Simulation summary

With PBEsol, we obtain for intermetallic VCr₂Fe₆ (space group Immm) (remark: doubtful: the cell and its end members may not have kept one structure) an energy of mixing from VCr8 and VFe8 in the I4/mmm structure of 55.18 meV/atom.